DFT results

Task: estimate the HSE06 result for a Pb-for-Bi substitution in Bi12SnO20 (space group I23).
Answer: transition level above valence band (+1/-1) 1.04 eV and transition level below conduction band (+1/-1) 2.47 eV

Task: estimate the PET-OMAD-S (machine-learned potential) result for Al7P2As4Sb (space group R3m).
Answer: lowest optical phonon at the zone centre (negative if imaginary) 35.67 cm⁻¹, mean lattice thermal conductivity at 300 K 24.28 W/(m K), lattice thermal conductivity across the c axis at 300 K 28.91 W/(m K), lattice thermal conductivity along the c axis at 300 K 15.02 W/(m K) and mean lattice thermal conductivity at 300 K with a single isotope of each element 24.38 W/(m K)